Computed values

* Ru₂VO₅ [Pmn2₁]: r²SCAN+U (remark: the magnetic order is undecided) net spin moment 0.16 μ_B/atom
* La₈Cu₇O₁₉ [C2/c]: r2SCAN meta-GGA net spin moment 0.00 μ_B/atom